Computed values

| crystal | symmetry | method | result |
|---|---|---|---|
| Co₅PtAl₆ | Cmmm, No. 65 | r²SCAN | ρ × λ (worst axis) 41.5 ×10⁻¹⁶ Ω m²; transport spin polarization -6 % |
| Ni₂ZnB | C2/m, No. 12 | r²SCAN | ρ × λ (worst axis) 22.5 ×10⁻¹⁶ Ω m² |
| BaSc(AsO4)2 | C2/m | r²SCAN | ρ × λ (worst axis) 320 ×10⁻¹⁶ Ω m²; transport spin polarization -100 % |
| BaPd₆Ga₄ | P6̄m2, No. 187 | r²SCAN | ρ × λ (worst axis) 20.8 ×10⁻¹⁶ Ω m² |
| Sc2HfRu3Ge3 | Amm2 | r²SCAN | ρ × λ (worst axis) 144 ×10⁻¹⁶ Ω m²; transport spin polarization 2 % |
| ordered LaPd₂Sn₁.₅Ge₀.₅ | P4̄m2, No. 115 | r²SCAN | ρ × λ (worst axis) 31.5 ×10⁻¹⁶ Ω m² |
| Au₃Bi | P6₃/mmc, No. 194 | r²SCAN | ρ × λ (worst axis) 16.3 ×10⁻¹⁶ Ω m² |
| Mg₆Rh₅Ga | Immm, No. 71 | r²SCAN | ρ × λ (worst axis) 23.7 ×10⁻¹⁶ Ω m² |
| La₃NiSn₇ | Amm2, No. 38 | r²SCAN | ρ × λ (worst axis) 48.2 ×10⁻¹⁶ Ω m² |
| YAgCuTe₃ | P2₁/m, No. 11 | r2SCAN+rVV10 | ρ × λ (worst axis) 81.3 ×10⁻¹⁶ Ω m² |
| NbMo | P4/nmm | r²SCAN | ρ × λ (worst axis) 7.10 ×10⁻¹⁶ Ω m² |
| Ca₃YNi₈ | R3m, No. 160 | r²SCAN | ρ × λ (worst axis) 13.7 ×10⁻¹⁶ Ω m²; transport spin polarization 8 % |
| FePdSb₄ | P2/m, No. 10 | r²SCAN | ρ × λ (worst axis) 119 ×10⁻¹⁶ Ω m² |
| LaCrC | P4/nmm, No. 129 | r2SCAN+rVV10 | ρ × λ (worst axis) 44.1 ×10⁻¹⁶ Ω m² |
| CaHfSb₂ | R3m, No. 160 | r2SCAN+rVV10 | ρ × λ (worst axis) 47.4 ×10⁻¹⁶ Ω m² |
| Mg₅AgGa₄ | P4/mmm, No. 123 | r²SCAN | ρ × λ (worst axis) 10.7 ×10⁻¹⁶ Ω m² |